According to PBEsol+DMFT, AlWTaTi (110) (space group No. 216) (film thickness 4.5 Å) has a Sommerfeld coefficient γ of 13.452 mJ/(mol K²).
At the PBEsol+DMFT level, Sc3Fe2Au (space group P4/mmm) shows a Sommerfeld coefficient γ of 12.096 mJ/(mol K²).